DFT-r2SCAN gives Sc3Zr4Ti (space group Pmm2) a mean Bader charge (Sc) of 0.91 e, a mean Bader charge (Zr) of -0.46 e and a mean Bader charge (Ti) of -0.90 e.
r2SCAN+rVV10 predicts that cupric telluride (space group P-3m1, no. 164) has a mean Bader charge (Cu) of 0.16 e and a mean Bader charge (Te) of -0.16 e.
r2SCAN+U predicts that Tl2Co3ScF12 (space group C2/m) has a mean Bader charge (Tl) of 0.91 e, a mean Bader charge (Co) of 1.73 e, a mean Bader charge (Sc) of 2.25 e and a mean Bader charge (F) of -0.77 e.
DFT-r2SCAN gives stannum indium sulfide (space group R3m, no. 160) a mean Bader charge (In) of 1.43 e, a mean Bader charge (Sn) of 1.69 e and a mean Bader charge (S) of -0.93 e.